Mo4Se5Te3 [Pm] by PBE+D3(BJ) → unit cell volume 258.1 Å³, number of atoms in the cell 12, volume per atom 21.51 Å³
RbMnSb [P4/nmm] by DFT (PBEsol) → cell volume (Z = 2) 177.4 Å³
Ni5Co2Ag4 [Cm] by MACE-MPA-0 (machine-learned potential) → volume of the conventional unit cell 298.4 Å³, number of formula units Z 2
SrCd2As2 [C2/m] by DFT (PBEsol) → unit cell volume (Z = 2) 250.9 Å³
Rb4P3Br3 [Cm] by DFT (PBE) → unit cell volume (Z = 2) 938.2 Å³
CaMgCuS3 [P-62m] by BLYP → unit-cell volume 268.3 Å³, number of formula units Z 2
Pb3HfTi2O9 [P-3m1] by MACE-MPA-0 (machine-learned potential) → unit-cell volume (15 atoms) 199.3 Å³
NaZnAsO4 [P63] by hybrid DFT (HSE06) → unit cell volume (Z = 6) 592.6 Å³, volume per atom 14.11 Å³
ordered PtS0.5Se1.5 [P21/m] by vdW-DF-cx (remark: doubtful: it relaxed to a cell whose proportions differ from the given one's by over 8%) → unit-cell volume 247.4 Å³, number of atoms in the cell 12
chalcopyrite CdSiAs2 by DFT (r2SCAN) → volume of the unit cell 383.5 Å³, number of atoms in the cell 16
MgCuZn2 [Fm-3m] by DFT (PBEsol) → unit cell volume 227.1 Å³, number of formula units Z 4, volume per atom 14.19 Å³
cubic VFeSb by DFT (PBEsol) → unit cell volume 187.2 Å³, number of formula units Z 4
Ba4ZrO6 [R-3c] by DFT (r2SCAN) → conventional cell volume (hexagonal axes) 1214 Å³, number of atoms in the cell 66
Hf3PbC [Cmcm] by r2SCAN+rVV10 → volume of the unit cell (20 atoms) 370.6 Å³, volume per atom 18.53 Å³
V3MoSi2Ge2 [Pmm2] by DFT (r2SCAN) → cell volume (Z = 1) 112.3 Å³, volume per atom 14.04 Å³
Ta2Nb3N5 [P-6m2] by DFT (PBE) → conventional cell volume 109.8 Å³, number of formula units Z 1, volume per atom 10.98 Å³
ZrTa2W2C5 [Imm2] by DFT (r2SCAN) → unit cell volume 223.0 Å³, number of atoms in the cell 20
MgIn2GeN4 [I-42m] by DFT-LDA → unit cell volume 210.3 Å³, number of formula units Z 2
La6MgZr6F44 [F-43m] by PBE0 → conventional cell volume (Z = 4) 4528 Å³
HfS2 [Pca21] by DFT (PBEsol) → volume of the unit cell 229.6 Å³, number of atoms in the cell 12
La3Ag5 [Fdd2] by DFT (r2SCAN) → unit-cell volume (Z = 8) 1648 Å³
LaFeCoB2 [I-4m2] by hybrid DFT (HSE06) → unit-cell volume (10 atoms) 132.8 Å³, volume per atom 13.28 Å³
Mn2FeTaO6 [R3] by hybrid DFT (HSE06) → cell volume V (hexagonal axes, 30 atoms) 333.0 Å³
MgPb [P4/mmm] by DFT-LDA → unit cell volume (Z = 1) 49.27 Å³